| Crystal | Symmetry | Functional | Result |
|---|---|---|---|
| TiZnSn | Cmmm, orthorhombic | r2SCAN meta-GGA | convex hull distance ΔE_hull 62 meV atom⁻¹; cohesive energy 3.36 eV atom⁻¹; D(EF) 0.51 per eV per atom; bare Sommerfeld coefficient 3.60 mJ/(mol K²); crystallographic density Dx 7.30 g/cc; formation enthalpy with spin-orbit coupling -0.223 eV atom⁻¹ |
| Sc3SnTe2 | C2/m, monoclinic | r²SCAN+rVV10 | convex hull distance ΔE_hull 27 meV atom⁻¹; cohesive energy 4.67 eV atom⁻¹; D(EF) 0.38 per eV per atom; bare Sommerfeld coefficient 5.34 mJ/(mol K²); crystallographic density Dx 5.56 g/cc; formation enthalpy with spin-orbit coupling -1.150 eV atom⁻¹ |
| Ag2PbMnBr8 | P2/m, monoclinic | r²SCAN+U+rVV10 | convex hull distance ΔE_hull 48 meV atom⁻¹; D(EF) 0.58 per eV per atom; bare Sommerfeld coefficient 16.4 mJ/(mol K²); crystallographic density Dx 5.42 g/cc; formation enthalpy with spin-orbit coupling -0.663 eV atom⁻¹ |
| Na2Rh3O6 | C2/m | r2SCAN meta-GGA | convex hull distance ΔE_hull 22 meV atom⁻¹; cohesive energy 4.47 eV atom⁻¹; D(EF) 0.32 per eV per atom; bare Sommerfeld coefficient 8.2 mJ/(mol K²); crystallographic density Dx 5.82 g/cc |
| BaPt2In2 | C2/c, monoclinic | r2SCAN meta-GGA | convex hull distance ΔE_hull 9 meV atom⁻¹; cohesive energy 4.42 eV atom⁻¹; D(EF) 0.49 per eV per atom; bare Sommerfeld coefficient 5.70 mJ/(mol K²); crystallographic density Dx 9.75 g/cc; formation enthalpy with spin-orbit coupling -0.754 eV atom⁻¹ |
| La3AgGa2 | P4/mmm, tetragonal | r2SCAN meta-GGA | convex hull distance ΔE_hull 45 meV atom⁻¹; cohesive energy 3.89 eV atom⁻¹; D(EF) 0.77 per eV per atom; bare Sommerfeld coefficient 10.86 mJ/(mol K²); crystallographic density Dx 6.78 g/cc |
| RuV3S6 | P-1 | r2SCAN meta-GGA | convex hull distance ΔE_hull 87 meV atom⁻¹; cohesive energy 4.84 eV atom⁻¹; D(EF) 0.30 per eV per atom; bare Sommerfeld coefficient 7.1 mJ/(mol K²); crystallographic density Dx 4.51 g/cc |
| Ba2SrRuO6 | I4/m | r2SCAN meta-GGA | convex hull distance ΔE_hull 2 meV atom⁻¹; cohesive energy 5.27 eV atom⁻¹; D(EF) 0.53 per eV per atom; bare Sommerfeld coefficient 12.4 mJ/(mol K²); crystallographic density Dx 5.99 g/cc |
| LaScZn2 | P4/mmm, tetragonal | r2SCAN meta-GGA | convex hull distance ΔE_hull 26 meV atom⁻¹; cohesive energy 3.07 eV atom⁻¹; D(EF) 0.80 per eV per atom; bare Sommerfeld coefficient 7.52 mJ/(mol K²); crystallographic density Dx 5.90 g/cc |
| Cu5AgZn6 | Cmmm, orthorhombic | r2SCAN meta-GGA | convex hull distance ΔE_hull 30 meV atom⁻¹; cohesive energy 2.67 eV atom⁻¹; D(EF) 0.23 per eV per atom; bare Sommerfeld coefficient 6.5 mJ/(mol K²); crystallographic density Dx 8.71 g/cc |
| PdTeSe4 | C2/m, monoclinic | r²SCAN+rVV10 | convex hull distance ΔE_hull 66 meV atom⁻¹; cohesive energy 3.06 eV atom⁻¹; D(EF) 0.20 per eV per atom; bare Sommerfeld coefficient 2.88 mJ/(mol K²); crystallographic density Dx 6.29 g/cc; formation enthalpy with spin-orbit coupling -0.098 eV atom⁻¹ |
| ScZr3 | Imm2 | r2SCAN meta-GGA | convex hull distance ΔE_hull 19 meV atom⁻¹; cohesive energy 5.27 eV atom⁻¹; D(EF) 0.77 per eV per atom; bare Sommerfeld coefficient 7.24 mJ/(mol K²); crystallographic density Dx 5.60 g/cc |